At the GGA-PBEsol level, trigonal IrCo4Ni [P3m1, No. 156] shows a unit cell volume (Z = 1) of 67.66 Å³.